DFT results

| Formula | Space group | Theory | Remark | Result |
|---|---|---|---|---|
| Bi2Fe4O9 | No. 55 | r2SCAN+U | - | elastic stiffness constant C44 54.4 GPa; elastic stiffness constant C55 39.4 GPa; elastic stiffness constant C66 63.5 GPa |
| RbZn4(BO3)3 | No. 13 | DFT-r2SCAN | - | elastic stiffness constant C44 27.5 GPa; elastic stiffness constant C55 28.1 GPa; elastic stiffness constant C66 23.3 GPa; elastic stiffness constant C15 20.3 GPa; elastic stiffness constant C25 3.6 GPa; elastic stiffness constant C35 23.9 GPa |
| Dy2Te5O13 | No. 2 | r2SCAN+rVV10 | - | elastic stiffness constant C11 150 GPa; elastic stiffness constant C12 24.3 GPa; elastic stiffness constant C13 16.4 GPa; elastic stiffness constant C22 100 GPa; elastic stiffness constant C23 17.6 GPa; elastic stiffness constant C33 81.9 GPa |
| BiCd2O2(AsO4) | No. 36 | DFT-r2SCAN | - | elastic stiffness constant C44 29.4 GPa; elastic stiffness constant C55 30.7 GPa; elastic stiffness constant C66 9.9 GPa |
| Ti4In2CN | No. 164 | DFT-r2SCAN | - | elastic stiffness constant C11 288 GPa; elastic stiffness constant C12 81.1 GPa; elastic stiffness constant C13 71.0 GPa; elastic stiffness constant C33 274 GPa; elastic stiffness constant C44 99.6 GPa; elastic stiffness constant C14 2.3 GPa |
| ScTa2C2 | C2/c | DFT-r2SCAN | - | elastic stiffness constant C11 335 GPa; elastic stiffness constant C12 124 GPa; elastic stiffness constant C13 154 GPa; elastic stiffness constant C22 356 GPa; elastic stiffness constant C23 99.9 GPa; elastic stiffness constant C33 389 GPa |
| CsBi2Br7 | No. 2 | r2SCAN+rVV10 | - | elastic stiffness constant C24 0.6 GPa; elastic stiffness constant C25 -0.5 GPa; elastic stiffness constant C26 -1.1 GPa; elastic stiffness constant C34 0.8 GPa; elastic stiffness constant C35 -1.0 GPa; elastic stiffness constant C36 -0.9 GPa |
| ZrTiC | No. 12 | DFT-r2SCAN | - | elastic stiffness constant C44 115 GPa; elastic stiffness constant C55 55.2 GPa; elastic stiffness constant C66 39.6 GPa; elastic stiffness constant C15 12.1 GPa; elastic stiffness constant C25 26.3 GPa; elastic stiffness constant C35 -40.5 GPa |
| La5Gd3O12 | No. 1 | DFT-r2SCAN | - | elastic stiffness constant C24 -0.1 GPa; elastic stiffness constant C25 0.3 GPa; elastic stiffness constant C26 -8.4 GPa; elastic stiffness constant C34 1.2 GPa; elastic stiffness constant C35 1.1 GPa; elastic stiffness constant C36 8.3 GPa |
| ScTaPt2Sn2 | No. 31 | DFT-r2SCAN | - | elastic stiffness constant C11 246 GPa; elastic stiffness constant C12 88.7 GPa; elastic stiffness constant C13 110 GPa; elastic stiffness constant C22 239 GPa; elastic stiffness constant C23 109 GPa; elastic stiffness constant C33 223 GPa |
| ScHf2TaC4 | No. 10 | DFT-r2SCAN | - | elastic stiffness constant C44 194 GPa; elastic stiffness constant C55 198 GPa; elastic stiffness constant C66 192 GPa; elastic stiffness constant C15 -15.4 GPa; elastic stiffness constant C25 12.0 GPa; elastic stiffness constant C35 -2.8 GPa |
| C11H14N2OS | No. 2 | r2SCAN+rVV10 | - | elastic stiffness constant C24 5.3 GPa; elastic stiffness constant C25 1.7 GPa; elastic stiffness constant C26 -1.5 GPa; elastic stiffness constant C34 3.5 GPa; elastic stiffness constant C35 0.2 GPa; elastic stiffness constant C36 1.9 GPa |
| Nb2Rh3In | P4/mmm | DFT-r2SCAN | - | elastic stiffness constant C11 315 GPa; elastic stiffness constant C12 143 GPa; elastic stiffness constant C13 165 GPa; elastic stiffness constant C33 307 GPa; elastic stiffness constant C44 100 GPa; elastic stiffness constant C66 52.8 GPa |
| Sr6S5 | No. 12 | r2SCAN+rVV10 | - | elastic stiffness constant C46 6.8 GPa |
| PbO | No. 63 | r2SCAN+rVV10 | elastically unstable | elastic stiffness constant C11 123 GPa; elastic stiffness constant C12 11.3 GPa; elastic stiffness constant C13 37.3 GPa; elastic stiffness constant C22 29.3 GPa; elastic stiffness constant C23 20.8 GPa; elastic stiffness constant C33 128 GPa |
| LaPdAg2In4 | No. 166 | DFT-r2SCAN | - | elastic stiffness constant C11 128 GPa; elastic stiffness constant C12 68.7 GPa; elastic stiffness constant C13 49.6 GPa; elastic stiffness constant C33 87.0 GPa; elastic stiffness constant C44 22.3 GPa; elastic stiffness constant C14 -16.3 GPa |
| Pd4Pt5Zn2 | No. 12 | DFT-r2SCAN | - | elastic stiffness constant C11 315 GPa; elastic stiffness constant C12 153 GPa; elastic stiffness constant C13 176 GPa; elastic stiffness constant C22 313 GPa; elastic stiffness constant C23 173 GPa; elastic stiffness constant C33 279 GPa |
| C5H11KO8S | No. 4 | r2SCAN+rVV10 and r2SCAN | - | elastic stiffness constant C11 53.8 GPa; elastic stiffness constant C12 20.3 GPa; elastic stiffness constant C13 8.5 GPa; elastic stiffness constant C22 43.7 GPa; elastic stiffness constant C23 15.5 GPa; elastic stiffness constant C33 51.8 GPa |
| Y2IrZn | No. 11 | DFT-r2SCAN | - | elastic stiffness constant C46 -0.1 GPa |
| ZrInGa2 | No. 123 | DFT-r2SCAN | elastically unstable | elastic stiffness constant C11 109 GPa; elastic stiffness constant C12 112 GPa; elastic stiffness constant C13 64.3 GPa; elastic stiffness constant C33 161 GPa; elastic stiffness constant C44 38.4 GPa; elastic stiffness constant C66 36.3 GPa |
| SrMg4Al | No. 51 | DFT-r2SCAN | - | elastic stiffness constant C11 46.1 GPa; elastic stiffness constant C12 27.2 GPa; elastic stiffness constant C13 19.4 GPa; elastic stiffness constant C22 74.4 GPa; elastic stiffness constant C23 13.9 GPa; elastic stiffness constant C33 67.8 GPa |
| LiBaSb | P63/mmc | r2SCAN+rVV10 | - | elastic stiffness constant C11 73.6 GPa; elastic stiffness constant C12 13.1 GPa; elastic stiffness constant C13 20.4 GPa; elastic stiffness constant C33 49.5 GPa; elastic stiffness constant C44 28.3 GPa |
| La4Rh7P6 | No. 229 | DFT-r2SCAN | - | elastic stiffness constant C11 143 GPa; elastic stiffness constant C12 120 GPa; elastic stiffness constant C44 72.6 GPa |
| Ti3SeCl7 | No. 143 | r2SCAN+U+rVV10 | - | elastic stiffness constant C15 -0.1 GPa |
| Na2ZrMo3O12 | C2/c | DFT-r2SCAN | - | elastic stiffness constant C46 -5.9 GPa |
| Li5Nb6O18 | P1 | DFT-r2SCAN | - | elastic stiffness constant C11 172 GPa; elastic stiffness constant C12 70.8 GPa; elastic stiffness constant C13 75.5 GPa; elastic stiffness constant C22 178 GPa; elastic stiffness constant C23 60.4 GPa; elastic stiffness constant C33 199 GPa |
| Ba2Pt3AgGe4 | No. 115 | DFT-r2SCAN | - | elastic stiffness constant C11 151 GPa; elastic stiffness constant C12 54.5 GPa; elastic stiffness constant C13 75.3 GPa; elastic stiffness constant C33 126 GPa; elastic stiffness constant C44 45.4 GPa; elastic stiffness constant C66 23.2 GPa |
| LaY2Al3 | No. 123 | DFT-r2SCAN | - | elastic stiffness constant C11 78.6 GPa; elastic stiffness constant C12 50.0 GPa; elastic stiffness constant C13 49.9 GPa; elastic stiffness constant C33 82.7 GPa; elastic stiffness constant C44 61.8 GPa; elastic stiffness constant C66 64.8 GPa |
| Pd3Pt4Zn | C2/m | DFT-r2SCAN | - | elastic stiffness constant C11 308 GPa; elastic stiffness constant C12 160 GPa; elastic stiffness constant C13 167 GPa; elastic stiffness constant C22 339 GPa; elastic stiffness constant C23 180 GPa; elastic stiffness constant C33 332 GPa |
| monoclinic Li6PS5I | - | DFT-r2SCAN | - | elastic stiffness constant C44 15.0 GPa; elastic stiffness constant C55 14.3 GPa; elastic stiffness constant C66 14.0 GPa; elastic stiffness constant C15 0.7 GPa; elastic stiffness constant C25 0.4 GPa; elastic stiffness constant C35 0.6 GPa |
| Ti2FeGa2 | I41/amd | DFT-r2SCAN | - | elastic stiffness constant C11 238 GPa; elastic stiffness constant C12 36.1 GPa; elastic stiffness constant C13 56.8 GPa; elastic stiffness constant C33 239 GPa; elastic stiffness constant C44 80.0 GPa; elastic stiffness constant C66 73.1 GPa |
| CrO | No. 66 | r2SCAN+U | - | elastic stiffness constant C11 154 GPa; elastic stiffness constant C12 126 GPa; elastic stiffness constant C13 123 GPa; elastic stiffness constant C22 158 GPa; elastic stiffness constant C23 133 GPa; elastic stiffness constant C33 372 GPa |